{"compound": "Ga4SnO8", "space_group": "#12", "method": "GFN1-xTB (tight binding)", "unit cell volume [Å³]": 299.7, "number of formula units Z": 2, "volume per atom [Å³]": 11.53}
{"compound": "LaMo2As2", "space_group": "#71", "method": "r²SCAN", "volume of the conventional unit cell [Å³]": 202.9, "number of atoms in the cell": 10}
{"compound": "BeHg3TeS3", "space_group": "#160", "method": "PBEsol", "unit cell volume (hexagonal axes) [Å³]": 577.3, "number of formula units Z": 3}
{"compound": "Nd2AgHg3", "space_group": "#69", "method": "r²SCAN", "volume of the conventional unit cell [Å³]": 1183, "number of formula units Z": 8}
{"compound": "CsCl-type iron monoaluminide", "method": "rSCAN", "conventional cell volume (2 atoms) [Å³]": 23.30}
{"compound": "TlGaAl2Cl8", "space_group": "#164", "method": "r²SCAN+rVV10", "unit cell volume (Z = 1) [Å³]": 403.7}
{"compound": "MoSiC2", "space_group": "#186", "method": "PET-OMat-S (machine-learned potential)", "conventional cell volume [Å³]": 92.92, "number of atoms in the cell": 8}
{"compound": "NaLaGeS4", "space_group": "#11", "method": "r²SCAN", "unit cell volume [Å³]": 344.1, "number of atoms in the cell": 14, "volume per atom [Å³]": 24.58}
{"compound": "BaSrZr2O6", "space_group": "#31", "method": "rigid-ion Morse (force field)", "unit cell volume [Å³]": 290.4, "number of formula units Z": 2, "volume per atom [Å³]": 14.52}
{"compound": "SrYLuF8", "space_group": "#15", "method": "r²SCAN", "unit-cell volume [Å³]": 570.9, "number of atoms in the cell": 44, "volume per atom [Å³]": 12.98}
{"compound": "Pt2Ga2Sn", "space_group": "P-3m1", "method": "PET-OMat-S (machine-learned potential)", "volume of the conventional unit cell [Å³]": 94.23, "number of formula units Z": 1}
{"compound": "Zn3V2TeO10", "space_group": "P21/c", "method": "r²SCAN", "unit cell volume (Z = 4) [Å³]": 868.5, "volume per atom [Å³]": 13.57}
{"compound": "Y2ZnCrO6", "space_group": "#2", "method": "r²SCAN+U", "cell volume [Å³]": 111.8, "number of atoms in the cell": 10}
{"compound": "RbBiCd2Se4", "space_group": "#164", "method": "r²SCAN", "unit-cell volume (8 atoms) [Å³]": 245.7}
{"compound": "SnHfO4", "space_group": "#109", "method": "PBE", "cell volume V (24 atoms) [Å³]": 305.5, "volume per atom [Å³]": 12.73}
{"compound": "orthorhombic thallium monoiodide", "method": "r²SCAN", "unit cell volume (Z = 4) [Å³]": 321.9}
{"compound": "RbTlBa2Cl6", "space_group": "#146", "method": "PBEsol", "unit cell volume (hexagonal axes) [Å³]": 1107, "number of atoms in the cell": 30, "volume per atom [Å³]": 36.91}
{"compound": "Pd8Pb", "space_group": "#139", "method": "r²SCAN", "cell volume (18 atoms) [Å³]": 283.0}
{"compound": "ScRbO2", "space_group": "#166", "method": "PBEsol", "unit cell volume (hexagonal axes, Z = 3) [Å³]": 195.6, "volume per atom [Å³]": 16.30}
{"compound": "Hg2NF", "space_group": "#160", "method": "PBE+D3(BJ)", "volume of the unit cell (hexagonal axes) [Å³]": 237.5, "number of atoms in the cell": 12, "volume per atom [Å³]": 19.79}
{"compound": "Zr6ON2", "space_group": "Pnnm", "method": "r²SCAN", "cell volume (Z = 2) [Å³]": 290.0}
{"compound": "barium bismuth tantalate (BaBi2Ta2O9)", "space_group": "#139", "method": "HSE06", "unit cell volume [Å³]": 383.0, "number of formula units Z": 2, "volume per atom [Å³]": 13.68}
{"compound": "Ba4TcO6", "space_group": "#167", "method": "r²SCAN", "cell volume (hexagonal axes) [Å³]": 1162, "number of atoms in the cell": 66}
{"compound": "YNb2Al4", "space_group": "I4/mmm", "method": "MACE-MPA-0 (machine-learned potential)", "volume of the unit cell [Å³]": 260.6, "number of formula units Z": 2}